| Crystal | Symmetry | Functional | Remark | Total spin moment per formula unit [μB] |
|---|---|---|---|---|
| IrMnRhTa | Pmmm | HSE06 hybrid DFT | doubtful: it relaxed to a cell whose proportions differ from the given one's by over 8%; another spin order may be lower | 3.97 |
| Hf2Ni21C6 | Fm-3m | GGA-PBE | - | 0.00 |
| AlCuInNaTe$_{4}$ | I-4 | r²SCAN+rVV10 | - | 0.00 |
| KHf2Se4 | Cmcm | r²SCAN+rVV10 | - | 0.51 |
| BKLi$_{2}$O$_{3}$ | Pnma | r2SCAN meta-GGA | - | 0.00 |
| AlGaNa$_{2}$O$_{4}$ | P2/m | r2SCAN meta-GGA | - | 0.00 |
| FeGeMgO$_{4}$ | Pnma | PBE+U | - | 0.00 |
| wurtzite GeSi | P6$_{3}$mc | r2SCAN meta-GGA | - | 0.00 |
| S$_{2}$W | R3m | HSE06+D3 | - | 0.00 |
| Cu2NiSiSe4 | Fmm2 | r2SCAN meta-GGA | - | 0.00 |
| Cu$_{2}$Ge$_{2}$Zr | I4/mmm | r2SCAN meta-GGA | - | 0.00 |
| Co$_{3}$O$_{4}$ | Fd-3m | WC | not the ground state | 3.00 |